Calculated properties

According to DFT-r2SCAN, the Mg-Ag-In compound Mg4Ag3In [P4/mmm] has a magnitude of C_Q(In) of 5.03 MHz and a highest ν_NQR(In) of 0.839 MHz.

According to r2SCAN+rVV10, NbSbTe4 [Cmc21] has a magnitude of C_Q(Sb) of 149 MHz and a highest ν_NQR(Sb) of 40.4 MHz.